Computed values

r2SCAN+rVV10 predicts that CGaNZr (R3m) has a cell volume V (hexagonal axes) of 151.0 Å³ and a number of atoms in the cell of 12.
EAM (force field) predicts that MoCo5PtAl (Amm2) has a cell volume V (Z = 2) of 200.8 Å³.
PBEsol predicts that Al10As2P3Sb5 (Pm) has a cell volume V of 500.4 Å³ and a number of formula units Z of 1.
PBE gives chalcopyrite lithium indium telluride (I-42d) a cell volume V (16 atoms) of 545.2 Å³.